intermetallic Sc2ZrAu3 (P2/m) / DFT-r2SCAN / Fermi-level DOS including spin-orbit effects: 0.73 per eV per atom
Ba2PtZn6 (P-3m1) / DFT-r2SCAN / Fermi-level DOS including spin-orbit effects: 0.54 per eV per atom
intermetallic TaZnAl (Amm2) / DFT-r2SCAN / Fermi-level DOS including spin-orbit effects: 0.18 per eV per atom / cohesive energy with SOC: 4.52 eV atom⁻¹
Nb3Mo3SnGe (R3) / DFT-r2SCAN / Fermi-level DOS including spin-orbit effects: 0.38 per eV per atom
intermetallic Y4Pt2Zn5 (P2/m) / DFT-r2SCAN / Fermi-level DOS including spin-orbit effects: 0.61 per eV per atom / cohesive energy with SOC: 3.72 eV atom⁻¹
LaYCu2Bi4 (P4mm) / r2SCAN+rVV10 / Fermi-level DOS including spin-orbit effects: 0.29 per eV per atom
intermetallic TaRu2Be (Fm-3m) / DFT-r2SCAN / Fermi-level DOS including spin-orbit effects: 0.78 per eV per atom / cohesive energy with SOC: 6.29 eV atom⁻¹
intermetallic SrCaIrAl (R3m) / r2SCAN+rVV10 / Fermi-level DOS including spin-orbit effects: 0.59 per eV per atom
Cs2MoI5Br (I4mm) / r2SCAN+U+rVV10 / Fermi-level DOS including spin-orbit effects: 0.60 per eV per atom
intermetallic BaLaAu2 (P4/mmm) / DFT-r2SCAN / Fermi-level DOS including spin-orbit effects: 0.88 per eV per atom
intermetallic Pd4PtAu5 (P-1) / DFT-r2SCAN / Fermi-level DOS including spin-orbit effects: 0.64 per eV per atom
intermetallic BaAgAu2Ga2 (P-3m1) / DFT-r2SCAN / Fermi-level DOS including spin-orbit effects: 0.40 per eV per atom
Zr3Ni2IrAl3 (P-62m) / DFT-r2SCAN / Fermi-level DOS including spin-orbit effects: 0.66 per eV per atom / cohesive energy with SOC: 5.53 eV atom⁻¹
intermetallic BaPt2In5 (Immm) / DFT-r2SCAN / Fermi-level DOS including spin-orbit effects: 0.29 per eV per atom
La3AuC (P21/m) / DFT-r2SCAN / Fermi-level DOS including spin-orbit effects: 0.86 per eV per atom
NbWIr2 (P4/mmm) / DFT-r2SCAN / Fermi-level DOS including spin-orbit effects: 0.66 per eV per atom / cohesive energy with SOC: 7.11 eV atom⁻¹
intermetallic MgAg2Au5 (I4/mmm) / DFT-r2SCAN / Fermi-level DOS including spin-orbit effects: 0.29 per eV per atom
intermetallic Hf12InAl3 (P4/mmm) / DFT-r2SCAN / Fermi-level DOS including spin-orbit effects: 0.80 per eV per atom
intermetallic Sr2PtAgZn6 (C2/m) / DFT-r2SCAN / Fermi-level DOS including spin-orbit effects: 0.48 per eV per atom
CdInSbSe (R3m) / r2SCAN+rVV10 / Fermi-level DOS including spin-orbit effects: 0.002 per eV per atom
intermetallic Zr3AuZn8 (R3m) / DFT-r2SCAN / Fermi-level DOS including spin-orbit effects: 0.51 per eV per atom
Mn2AuC (manganese gold carbide) (R-3m) / DFT-r2SCAN / Fermi-level DOS including spin-orbit effects: 0.33 per eV per atom
intermetallic Ba2MnPt3Sn4 (P-4m2) / DFT-r2SCAN / Fermi-level DOS including spin-orbit effects: 0.48 per eV per atom
Sc4TaFe19P12 (Pm) / DFT-r2SCAN / Fermi-level DOS including spin-orbit effects: 0.41 per eV per atom / cohesive energy with SOC: 4.85 eV atom⁻¹
intermetallic HfPd7Au4 (P-1) / DFT-r2SCAN / Fermi-level DOS including spin-orbit effects: 0.36 per eV per atom
RaHg4F12 (radium mercury fluoride) (Im-3m) / DFT-r2SCAN / Fermi-level DOS including spin-orbit effects: 0.29 per eV per atom
SrGeBi (Cmcm) / r2SCAN+rVV10 / Fermi-level DOS including spin-orbit effects: 0.40 per eV per atom
intermetallic Mg2Au8Sn (Immm) / DFT-r2SCAN / Fermi-level DOS including spin-orbit effects: 0.29 per eV per atom
LiPd2Sn (Fm-3m) / DFT-r2SCAN / Fermi-level DOS including spin-orbit effects: 0.38 per eV per atom
Ta6Fe5Rh (Immm) / DFT-r2SCAN / Fermi-level DOS including spin-orbit effects: 0.63 per eV per atom / cohesive energy with SOC: 6.23 eV atom⁻¹
intermetallic La6PtZn5 (Cmmm) / DFT-r2SCAN / Fermi-level DOS including spin-orbit effects: 0.75 per eV per atom / cohesive energy with SOC: 3.43 eV atom⁻¹
MgPt3Si (magnesium platinum silicide) (Cm) / DFT-r2SCAN / Fermi-level DOS including spin-orbit effects: 0.27 per eV per atom / cohesive energy with SOC: 5.06 eV atom⁻¹